{"formula": "Y3RhIr2In2Sn", "sg": "Amm2", "xc": "r2SCAN meta-GGA", "remark": "metallic, and in good metals electrons carry most of the heat", "bulk over shear modulus": 3.48, "longitudinal sound speed [km/s]": 4.11, "transverse sound speed [km/s]": 1.87, "mean sound speed [km/s]": 2.11, "Debye temperature [K]": 227, "minimum lattice thermal conductivity [W/(m K)]": 0.57}
{"formula": "Ba3ScP3", "sg": "P21/c", "xc": "r2SCAN+rVV10", "bulk over shear modulus": 2.64, "longitudinal sound speed [km/s]": 3.87, "transverse sound speed [km/s]": 1.94, "mean sound speed [km/s]": 2.18, "Debye temperature [K]": 203, "minimum lattice thermal conductivity [W/(m K)]": 0.42}
{"formula": "AgBi2IrO8", "sg": "Cmmm", "xc": "r2SCAN meta-GGA", "remark": "metallic, and in good metals electrons carry most of the heat", "bulk over shear modulus": 2.81, "longitudinal sound speed [km/s]": 4.70, "transverse sound speed [km/s]": 2.31, "mean sound speed [km/s]": 2.59, "Debye temperature [K]": 326, "minimum lattice thermal conductivity [W/(m K)]": 0.92}
{"formula": "Ag2P7", "sg": "C2/m", "xc": "r2SCAN meta-GGA", "bulk over shear modulus": 1.67, "longitudinal sound speed [km/s]": 5.25, "transverse sound speed [km/s]": 3.03, "mean sound speed [km/s]": 3.36, "Debye temperature [K]": 366, "minimum lattice thermal conductivity [W/(m K)]": 0.84}
{"formula": "Nb6RuPt", "sg": "Pm-3", "xc": "r2SCAN meta-GGA", "remark": "metallic, and in good metals electrons carry most of the heat", "bulk over shear modulus": 2.21, "longitudinal sound speed [km/s]": 5.84, "transverse sound speed [km/s]": 3.10, "mean sound speed [km/s]": 3.47, "Debye temperature [K]": 400, "minimum lattice thermal conductivity [W/(m K)]": 1.0}
{"formula": "Hf3Pd2CuZn3", "sg": "P-62m", "xc": "r2SCAN meta-GGA", "remark": "metallic, and in good metals electrons carry most of the heat", "bulk over shear modulus": 2.93, "longitudinal sound speed [km/s]": 4.32, "transverse sound speed [km/s]": 2.09, "mean sound speed [km/s]": 2.35, "Debye temperature [K]": 275, "minimum lattice thermal conductivity [W/(m K)]": 0.73}
{"formula": "GeSbSe", "sg": "Pnna", "xc": "r2SCAN+rVV10", "bulk over shear modulus": 2.02, "longitudinal sound speed [km/s]": 2.81, "transverse sound speed [km/s]": 1.53, "mean sound speed [km/s]": 1.71, "Debye temperature [K]": 164, "minimum lattice thermal conductivity [W/(m K)]": 0.34}
{"formula": "NbRu3Ge2", "sg": "P4/mmm", "xc": "r2SCAN meta-GGA", "remark": "metallic, and in good metals electrons carry most of the heat", "bulk over shear modulus": 3.25, "longitudinal sound speed [km/s]": 5.71, "transverse sound speed [km/s]": 2.67, "mean sound speed [km/s]": 3.01, "Debye temperature [K]": 369, "minimum lattice thermal conductivity [W/(m K)]": 1.0}
{"formula": "Ca4Mg3Ir2", "sg": "C2/m", "xc": "r2SCAN meta-GGA", "remark": "metallic, and in good metals electrons carry most of the heat", "bulk over shear modulus": 1.83, "longitudinal sound speed [km/s]": 3.79, "transverse sound speed [km/s]": 2.13, "mean sound speed [km/s]": 2.37, "Debye temperature [K]": 237, "minimum lattice thermal conductivity [W/(m K)]": 0.51}
{"formula": "Ba5B4TeO14", "sg": "P4/mnc", "xc": "r2SCAN meta-GGA", "bulk over shear modulus": 2.27, "longitudinal sound speed [km/s]": 4.83, "transverse sound speed [km/s]": 2.54, "mean sound speed [km/s]": 2.85, "Debye temperature [K]": 349, "minimum lattice thermal conductivity [W/(m K)]": 0.94}
{"formula": "FrAuH3", "sg": "I4/mmm", "xc": "r2SCAN meta-GGA", "bulk over shear modulus": 1.94, "longitudinal sound speed [km/s]": 1.81, "transverse sound speed [km/s]": 1.00, "mean sound speed [km/s]": 1.11, "Debye temperature [K]": 122, "minimum lattice thermal conductivity [W/(m K)]": 0.29}
{"formula": "ordered SrIn0.25Ga0.75", "sg": "Pmm2", "xc": "r2SCAN meta-GGA", "remark": "metallic, and in good metals electrons carry most of the heat", "bulk over shear modulus": 1.75, "longitudinal sound speed [km/s]": 3.56, "transverse sound speed [km/s]": 2.03, "mean sound speed [km/s]": 2.26, "Debye temperature [K]": 210, "minimum lattice thermal conductivity [W/(m K)]": 0.42}
{"formula": "Mg5Sn3", "sg": "Cmmm", "xc": "r2SCAN meta-GGA", "remark": "metallic, and in good metals electrons carry most of the heat", "bulk over shear modulus": 3.41, "longitudinal sound speed [km/s]": 3.67, "transverse sound speed [km/s]": 1.69, "mean sound speed [km/s]": 1.90, "Debye temperature [K]": 197, "minimum lattice thermal conductivity [W/(m K)]": 0.48}
{"formula": "CsK2Ag3Bi2", "sg": "R-3m", "xc": "r2SCAN+rVV10", "bulk over shear modulus": 1.78, "longitudinal sound speed [km/s]": 2.50, "transverse sound speed [km/s]": 1.42, "mean sound speed [km/s]": 1.58, "Debye temperature [K]": 146, "minimum lattice thermal conductivity [W/(m K)]": 0.29}
{"formula": "Sr3AgAu3", "sg": "C2/m", "xc": "r2SCAN meta-GGA", "remark": "metallic, and in good metals electrons carry most of the heat", "bulk over shear modulus": 2.54, "longitudinal sound speed [km/s]": 2.93, "transverse sound speed [km/s]": 1.49, "mean sound speed [km/s]": 1.67, "Debye temperature [K]": 164, "minimum lattice thermal conductivity [W/(m K)]": 0.36}
{"formula": "Ca3Al4Si2", "sg": "P-62m", "xc": "r2SCAN meta-GGA", "remark": "metallic, and in good metals electrons carry most of the heat", "bulk over shear modulus": 1.56, "longitudinal sound speed [km/s]": 6.79, "transverse sound speed [km/s]": 3.99, "mean sound speed [km/s]": 4.42, "Debye temperature [K]": 478, "minimum lattice thermal conductivity [W/(m K)]": 1.1}
{"formula": "Zr3Fe8Zn", "sg": "R3m", "xc": "r2SCAN meta-GGA", "remark": "metallic, and in good metals electrons carry most of the heat", "bulk over shear modulus": 1.92, "longitudinal sound speed [km/s]": 5.37, "transverse sound speed [km/s]": 2.98, "mean sound speed [km/s]": 3.32, "Debye temperature [K]": 407, "minimum lattice thermal conductivity [W/(m K)]": 1.1}
{"formula": "C2H3CuN4S", "sg": "P21/c", "xc": "r2SCAN+rVV10", "bulk over shear modulus": 2.02, "longitudinal sound speed [km/s]": 4.14, "transverse sound speed [km/s]": 2.26, "mean sound speed [km/s]": 2.52, "Debye temperature [K]": 346, "minimum lattice thermal conductivity [W/(m K)]": 1.0}
{"formula": "C13H10ClNO", "sg": "P-1", "xc": "r2SCAN+rVV10", "bulk over shear modulus": 1.78, "longitudinal sound speed [km/s]": 3.97, "transverse sound speed [km/s]": 2.25, "mean sound speed [km/s]": 2.50, "Debye temperature [K]": 349, "minimum lattice thermal conductivity [W/(m K)]": 1.0}
{"formula": "Ti3Nb3Ge4", "sg": "Amm2", "xc": "r2SCAN meta-GGA", "remark": "metallic, and in good metals electrons carry most of the heat", "bulk over shear modulus": 1.73, "longitudinal sound speed [km/s]": 6.35, "transverse sound speed [km/s]": 3.63, "mean sound speed [km/s]": 4.03, "Debye temperature [K]": 473, "minimum lattice thermal conductivity [W/(m K)]": 1.2}
{"formula": "LiCa2IO6", "sg": "P21/c", "xc": "r2SCAN meta-GGA", "bulk over shear modulus": 1.80, "longitudinal sound speed [km/s]": 6.02, "transverse sound speed [km/s]": 3.40, "mean sound speed [km/s]": 3.78, "Debye temperature [K]": 496, "minimum lattice thermal conductivity [W/(m K)]": 1.4}
{"formula": "ZrCuIn", "sg": "Cmcm", "xc": "r2SCAN meta-GGA", "remark": "metallic, and in good metals electrons carry most of the heat", "bulk over shear modulus": 2.26, "longitudinal sound speed [km/s]": 4.75, "transverse sound speed [km/s]": 2.50, "mean sound speed [km/s]": 2.80, "Debye temperature [K]": 317, "minimum lattice thermal conductivity [W/(m K)]": 0.78}
{"formula": "TmAgP2Se6", "sg": "P-31c", "xc": "r2SCAN+rVV10", "bulk over shear modulus": 1.85, "longitudinal sound speed [km/s]": 2.95, "transverse sound speed [km/s]": 1.65, "mean sound speed [km/s]": 1.84, "Debye temperature [K]": 187, "minimum lattice thermal conductivity [W/(m K)]": 0.41}
{"formula": "Rb2Ti4H3F21", "sg": "P-1", "xc": "r2SCAN meta-GGA", "bulk over shear modulus": 1.83, "longitudinal sound speed [km/s]": 2.73, "transverse sound speed [km/s]": 1.54, "mean sound speed [km/s]": 1.71, "Debye temperature [K]": 207, "minimum lattice thermal conductivity [W/(m K)]": 0.53}
{"formula": "V3Mo3B4", "sg": "Amm2", "xc": "r2SCAN meta-GGA", "remark": "metallic, and in good metals electrons carry most of the heat", "bulk over shear modulus": 1.41, "longitudinal sound speed [km/s]": 8.73, "transverse sound speed [km/s]": 5.27, "mean sound speed [km/s]": 5.83, "Debye temperature [K]": 791, "minimum lattice thermal conductivity [W/(m K)]": 2.2}
{"formula": "Ba4AsSe3", "sg": "Pm-3m", "xc": "r2SCAN+rVV10", "remark": "metallic, and in good metals electrons carry most of the heat", "bulk over shear modulus": 1.90, "longitudinal sound speed [km/s]": 3.67, "transverse sound speed [km/s]": 2.04, "mean sound speed [km/s]": 2.27, "Debye temperature [K]": 204, "minimum lattice thermal conductivity [W/(m K)]": 0.39}
{"formula": "Y2Cu2O5", "sg": "C2/m", "xc": "r2SCAN meta-GGA", "bulk over shear modulus": 2.32, "longitudinal sound speed [km/s]": 6.25, "transverse sound speed [km/s]": 3.27, "mean sound speed [km/s]": 3.66, "Debye temperature [K]": 474, "minimum lattice thermal conductivity [W/(m K)]": 1.3}
{"formula": "Fe2CoAl8", "sg": "C2/m", "xc": "r2SCAN meta-GGA", "remark": "metallic, and in good metals electrons carry most of the heat", "bulk over shear modulus": 1.59, "longitudinal sound speed [km/s]": 7.01, "transverse sound speed [km/s]": 4.10, "mean sound speed [km/s]": 4.55, "Debye temperature [K]": 558, "minimum lattice thermal conductivity [W/(m K)]": 1.4}
{"formula": "Ti2CF2 MXene", "xc": "r2SCAN+rVV10", "remark": "metallic, and in good metals electrons carry most of the heat", "bulk over shear modulus": 1.61, "longitudinal sound speed [km/s]": 6.04, "transverse sound speed [km/s]": 3.53, "mean sound speed [km/s]": 3.91, "Debye temperature [K]": 522, "minimum lattice thermal conductivity [W/(m K)]": 1.5}
{"formula": "ZrAuZnGa", "sg": "Pmmm", "xc": "r2SCAN meta-GGA", "remark": "metallic, and in good metals electrons carry most of the heat", "bulk over shear modulus": 2.24, "longitudinal sound speed [km/s]": 4.41, "transverse sound speed [km/s]": 2.33, "mean sound speed [km/s]": 2.60, "Debye temperature [K]": 300, "minimum lattice thermal conductivity [W/(m K)]": 0.75}
{"formula": "BiNiO3 (bismuth nickel oxide)", "sg": "R-3", "xc": "r2SCAN+U", "remark": "metallic, and in good metals electrons carry most of the heat", "bulk over shear modulus": 2.86, "longitudinal sound speed [km/s]": 4.95, "transverse sound speed [km/s]": 2.42, "mean sound speed [km/s]": 2.72, "Debye temperature [K]": 348, "minimum lattice thermal conductivity [W/(m K)]": 1.0}
{"formula": "CaCu", "sg": "P21/m", "xc": "r2SCAN meta-GGA", "remark": "metallic, and in good metals electrons carry most of the heat", "bulk over shear modulus": 1.94, "longitudinal sound speed [km/s]": 4.30, "transverse sound speed [km/s]": 2.38, "mean sound speed [km/s]": 2.65, "Debye temperature [K]": 275, "minimum lattice thermal conductivity [W/(m K)]": 0.61}